Q: What does DFT (r2SCAN) give for Sb2O2S (C2/c, monoclinic)?
A: The unit cell volume is 397.3 Å³ and the number of atoms in the cell is 20.

Task: estimate the DFT (LDA) result for Sb4Se3S3 (Pmn21, orthorhombic).
Answer: unit cell volume 493.5 Å³ and number of atoms in the cell 20

Q: What does DFT (r2SCAN) give for Bi4Ti3O12 (Pc)?
A: The unit cell volume (Z = 2) is 489.8 Å³ and the volume per atom is 12.89 Å³.

Task: estimate the DFT (r2SCAN) result for Hf3CdB4 (P3m1).
Answer: unit cell volume 205.4 Å³, number of formula units Z 2 and volume per atom 12.84 Å³

Task: estimate the hybrid DFT (HSE06) result for AgPdCuSn (I-4m2, tetragonal).
Answer: unit cell volume (8 atoms) 130.9 Å³

Q: What does optB88-vdW give for SrCuSF (P4/nmm, tetragonal)?
A: The unit cell volume (8 atoms) is 135.7 Å³.

Q: What does PBE+U give for V4CdO10 (C2/m, monoclinic)?
A: The unit cell volume (60 atoms) is 780.0 Å³.

Task: estimate the DFT (r2SCAN) result for RhPd2 (P-3m1, trigonal).
Answer: unit cell volume 44.04 Å³ and number of atoms in the cell 3